Calculated properties

r²SCAN+rVV10 gives Cs4Ti3S14 (C2/c) an energy above hull (E_hull) of 0.0 meV per atom, an energy of cohesion of 4.12 eV/atom and a mass density of 3.32 g/cm³.
r²SCAN gives Sr2IF3 (C2/m) an energy above hull (E_hull) of 57 meV per atom, an energy of cohesion of 4.88 eV/atom, a mass density of 4.51 g/cm³ and a formation energy E_f calculated with spin–orbit coupling (SOC) of -3.631 eV/atom.
r²SCAN predicts that Mg4P6N12Te (I-43m) has an energy above hull (E_hull) of 0.0 meV per atom, an energy of cohesion of 4.74 eV/atom, a mass density of 3.23 g/cm³ and a formation energy E_f calculated with spin–orbit coupling (SOC) of -0.960 eV/atom.
r²SCAN+rVV10 predicts that C18H12CrF6 (P-1) has an energy above hull (E_hull) of 395 meV per atom, an energy of cohesion of 5.05 eV/atom and a mass density of 1.83 g/cm³.
r²SCAN gives Ba2RuN2 (I4/mmm) an energy above hull (E_hull) of 82 meV per atom, an energy of cohesion of 4.54 eV/atom and a mass density of 5.91 g/cm³.
r²SCAN+rVV10 predicts that Ra2MgSb2 (Ibam) has an energy above hull (E_hull) of 0.0 meV per atom, an energy of cohesion of 3.22 eV/atom, a mass density of 6.00 g/cm³ and a formation energy E_f calculated with spin–orbit coupling (SOC) of -1.073 eV/atom.
r²SCAN+rVV10 gives KNa2SbI6 (R3) an energy above hull (E_hull) of 42 meV per atom, an energy of cohesion of 2.51 eV/atom, a mass density of 3.99 g/cm³ and a formation energy E_f calculated with spin–orbit coupling (SOC) of -1.023 eV/atom.
r²SCAN predicts that La2ZnPtO6 (C2/m) has an energy above hull (E_hull) of 12 meV per atom, an energy of cohesion of 5.65 eV/atom, a mass density of 8.39 g/cm³ and a formation energy E_f calculated with spin–orbit coupling (SOC) of -2.456 eV/atom.